Simulation summary

Within G0W0@HSE06, rhombohedral Ca$_7$Ge$_2$S$_6$ [R-3m] (start: HSE06) is found to have a least direct gap by G0W0 from HSE06 of 1.98 eV and an excess of the least direct gap over the band gap by G0W0 from HSE06 of 0.12 eV.